1. HfSb2 [I4/mcm], Ta substituting for Hf, on 1 of 8 sublattice sites: r2SCAN+SOC DOS within ~0.4 eV of E_F 0.341 states/eV per atom
2. CdPSe3/PtSe2 van der Waals heterostructure: r2SCAN+rVV10 with HSE06 band edges conduction-band edge of the top layer above that of the bottom layer 0.199 eV
3. Sm4Co3Ga16 [P4/mmm]: r²SCAN average Bader charge of Sm 1.34 e, average Bader charge of Co -0.52 e, average Bader charge of Ga -0.24 e
4. ordered V2Te0.5Se0.5 [Imma]: r2SCAN+D3(BJ) formation enthalpy -0.35 eV atom⁻¹
5. F-43m LiAlSi(110) on I-42d CuInS2(101): r2SCAN+rVV10 with HSE06 band edges valence-band edge of the film above that of the substrate 0.885 eV, conduction-band edge of the film above that of the substrate 0.160 eV
6. Sc7Mg5 [Cm]: r²SCAN maximum integrated spin magnetization within an atomic sphere 0.50 Bohr magnetons
7. PbAlBrCl4 [C2/m]: r2SCAN+rVV10 electron occupation of the 3p subshell per chlorine atom 5.5, occupied Cl 3p band center relative to the valence band maximum -2.17 eV
8. Al2Se5 [I4/m], biaxial ε_∥ = -0.5%, (001) plane: r²SCAN E(ε) − E(0) 0.166 meV atom⁻¹, half-trace of the in-plane stress tensor (compression negative) -0.212 GPa
9. Ba2Pt2Sn [C2/c]: r²SCAN volume-normalized absorption cross section of a small nanosphere in water (400–700 nm) 21 μm²/μm³, volume-normalized absorption cross section of a small nanosphere in water (700–1350 nm) 5.4 μm²/μm³
10. YbPo [Fm-3m], electrons: r2SCAN+SOC (remark: The undoped crystal's own electrons and holes change the coefficient by 10 μV/K or more up to 10²⁰ per cm³ at 300 K, up to 10²¹ at 600 K and up to 10²¹ at 900 K, and the second set's often at heavier doping and lower temperature too. Those values hang on the overlap, and on giving electrons and holes the same relaxation time. r2SCAN can close a real gap. HSE06 gives these bands a gap of 0.45 eV) thermoelectric power at 900 K and a carrier density of 1e+18 cm⁻³ -78 uV/K, thermoelectric power at 900 K and a carrier density of 1e+19 cm⁻³ -78 uV/K, thermoelectric power at 900 K and a carrier density of 1e+20 cm⁻³ -77 uV/K, thermoelectric power at 900 K and a carrier density of 1e+21 cm⁻³ -69 uV/K
11. orthorhombic Cu2GeSe3: r²SCAN L* 60, a* -3, CIE b* -1, C*_ab 4
12. alpha-Ta2C: GGA-PBEsol modulus of rigidity 147 GPa, modulus of elasticity in tension 374 GPa
13. Rb3K2AgSb2 [R-3m]: GGA-PBEsol computed E_g 0.83 eV
14. Mg2Co2Si [P4/mbm]: LDA DOS within ~0.2 eV of E_F 0.697 states/eV per atom
15. Zr2SnN [P63/mmc]: r²SCAN formation enthalpy -1.23 eV atom⁻¹
16. PdPtAuCu2 [Cm]: HSE computed E_g 0.00 eV
17. PbSnO3/SrZrxTi1−xO3 (x = 0.75) heterojunction (substrate: PbSnO3(001)): a dielectric-dependent hybrid+SOC valence-band edge of the first layer above that of the second layer 0.839 eV, computed band gap E_g of the first layer 3.003 eV, computed band gap E_g of the second layer 4.692 eV
18. K5TlF8 [I-4]: HSE computed lowest direct bandgap 5.08 eV, computed E_gap with SO coupling 5.08 eV, computed SOC-corrected minimum direct gap 5.08 eV
19. K2AlH5 [P4/mmm]: SevenNet-0 (machine-learned potential) lowest zone-center optical phonon frequency (negative if imaginary) 84.31 cm⁻¹
20. C12H14I2N2 [P21/c]: r2SCAN+rVV10 computed lowest direct bandgap 1.39 eV, computed E_gap with SO coupling 1.18 eV
21. WMo [Cmme]: r²SCAN imaginary dielectric function ε_2 (interband only) at 3 eV 24, imaginary dielectric function ε_2 (interband only) at 5 eV 25
22. Ca2In4Bi3 [C2/m]: r2SCAN+rVV10 DOS at E_F with SOC 0.47 per eV per atom
23. Cu2Cr2O7 [Fdd2]: r2SCAN+U electron effective mass along the c axis 1.8 mₑ, effective electron mass in the a direction 2.4 mₑ, electron mass parallel to the b-axis 9.4 mₑ
24. IrPd2Zn3Ga3 [P-62m]: r²SCAN DOS at E_F with SOC 0.27 per eV per atom
25. CuHg(SeO3)2 [P21/c]: vdW-DF2 computed lowest direct bandgap 0.88 eV
26. Y2(CN2)NBr [Cmmm]: r²SCAN average Bader charge of Y 2.08 e, average Bader charge of C 1.79 e, average Bader charge of N -1.72 e, average Bader charge of Br -0.78 e
27. VAu2 on top of Ge(111): r2SCAN with HSE06 band edges (remark: this method failed its lab check) electron injection barrier 0.64 eV, hole injection barrier 0.01 eV
28. alpha-P3N5 [C2/c], N vacancy, 8f site, fractional coordinates 0.13, 0.36, 0.19: r2SCAN with HSE06 band edges (remark: further charges may be stable) number of singly occupied orbitals in the +1 charge state 0.00, number of singly occupied orbitals in the 0 charge state 1, number of singly occupied orbitals in the -1 charge state 0.00, number of singly occupied orbitals in the -2 charge state 1
29. BeS(110) (F-43m)/BaO2(001) (I4/mmm) heterojunction: r2SCAN+rVV10 with HSE06 band edges valence-band edge of the film above that of the substrate -0.535 eV, conduction-band edge of the film above that of the substrate -0.313 eV
30. Li2Sr4Si4ON8 [P4/mnc]: r²SCAN O quadrupolar coupling constant C_Q (absolute value) 1.09 MHz, O NQR frequency ν_NQR (highest line) 0.326 MHz
31. UOF4 [R3m]: r²SCAN formation enthalpy -3.46 eV atom⁻¹; vs experiment: UOF4 (phase not stated): formation enthalpy = -1924.6 kJ/mol (298.15 K)
32. RhAl3 [Pm-3n]: LDA lowest zone-center optical phonon frequency (negative if imaginary) 121.5 cm⁻¹